Simulation summary

[DFT (r2SCAN)] Zr7B8N3 (P-3m1, #164): volume = 11 Å³ per atom
[DFT (r2SCAN)] Ti2Ir3Zn2 (C2/m, #12): wavelength (dip in reflectance) = 510 nm, reflectance (dip in reflectance) = 50 %
[r2SCAN+rVV10] Ru(0001) on SiO2(001) (α-cristobalite structure): spacing = 1.85 Å
[DFT (r2SCAN)] FeB (Cmcm, #63), (111) surface, terminated by B over Fe: moment within spheres of topmost atoms (Fe) = 2.32 μB